First-principles data

According to r2SCAN with HSE06 band edges, an O atom occupying an As lattice site (OAs) in rhombohedral CdGa4As4S (#160) (site 3a at 0 0 0.05) (remark: further charges may be stable) has a (+1/-1) CTL above the VBM of 0.79 eV and a (+1/-1) CTL below the CBM of 0.45 eV.
According to r2SCAN with HSE06 band edges, a S atom occupying an O lattice site (SO) in monoclinic dysprosium sesquioxide (site 2a at 0 0 0) (remark: further charges may be stable; 4f levels left out) has a (+3/+2) CTL above the VBM of 0.47 eV, a (+3/+2) CTL below the CBM of 5.09 eV, a (+2/+1) CTL above the VBM of 0.77 eV, a (+2/+1) CTL below the CBM of 4.79 eV, a (+1/0) CTL above the VBM of 0.85 eV and a (+1/0) CTL below the CBM of 4.71 eV.
At the DD-RSH-CAM level, a vacancy on the Te sublattice (VTe) in hexagonal GST-124 (site 6c at 0 0 0.13) (remark: further charges may be stable) shows a (+2/0) CTL above the VBM of 0.08 eV and a (+2/0) CTL below the CBM of 0.29 eV.
At the r2SCAN level, Sr on Hf's site next to Ta on Hf's site in HfO2 (Pca21) shows a (-1/-2) CTL above the VBM of 4.25 eV.
At the r2SCAN level, the Ni–Zn complex (Ni_i–Zn_Si) in elemental silicon (remark: at or just beyond a band edge in HSE06) shows a (+1/0) CTL above the VBM of -0.06 eV and a (-1/-2) CTL above the VBM of 0.86 eV.
According to HSE06, a vacancy on the O sublattice (v_O) in trigonal CaVAsO6 (#163) (remark: further charges may be stable; By its imaginary polar vibration the perfect crystal would distort at 0 K, and these numbers are for the undistorted form) has a (+2/+1) CTL above the VBM of 2.03 eV and a (+2/+1) CTL below the CBM of 1.08 eV.
According to DD-RSH-CAM, a Fe atom occupying a Sn lattice site (FeSn) in stannite Cu2BeSnS4 has a (0/-1) CTL above the VBM of 0.62 eV, a (0/-1) CTL below the CBM of 0.91 eV, a (-1/-2) CTL above the VBM of 1.50 eV and a (-1/-2) CTL below the CBM of 0.04 eV.
At the r2SCAN with HSE06 band edges level, Nd on Ga's site in GaAl3N4 (P-43m) (remark: 4f levels left out) shows a (+1/0) CTL above the VBM of 0.85 eV and a (+1/0) CTL below the CBM of 3.78 eV.
According to HSE06, a Cd antisite on the Ag site (CdAg) in orthorhombic Ag2CdSiS4 (#31) has a (+1/0) CTL above the VBM of 2.16 eV and a (+1/0) CTL below the CBM of 0.04 eV.
According to HSE06, a Ca atom occupying a Cs lattice site (CaCs) in monoclinic CsOH·3H2O (#14) has a (+1/0) CTL above the VBM of 6.01 eV and a (+1/0) CTL below the CBM of 0.50 eV.
According to DD-RSH-CAM, a Ga atom occupying a Si lattice site (GaSi) in monoclinic Ir3Si5 (#14) (site 4e at 0.45 0.22 0.31) has a (0/-1) CTL above the VBM of 0.01 eV and a (0/-1) CTL below the CBM of 1.30 eV.
At the r2SCAN with HSE06 band edges level, a vacancy on the O sublattice (VO) in cubic Sr6ZrO8 (#225) (site 24e at 0.21 0 0) (remark: further charges may be stable) shows a (+2/+1) CTL above the VBM of 2.73 eV, a (+2/+1) CTL below the CBM of 2.57 eV, a (+1/0) CTL above the VBM of 4.18 eV and a (+1/0) CTL below the CBM of 1.12 eV.